Crystal & Symmetry & Theory & Mean linear thermal expansion (100 K) [ppm/K] & Mean linear thermal expansion (200 K) [ppm/K] & Mean linear thermal expansion (300 K) [ppm/K] & Mean linear thermal expansion (400 K) [ppm/K] & Mean linear thermal expansion (500 K) [ppm/K] & Mean linear thermal expansion (700 K) [ppm/K] \\
\hline
In4GeS4 & Pa-3 & r2SCAN meta-GGA & 3.4 & 6.0 & 6.8 & 7.1 & 7.2 & 7.4 \\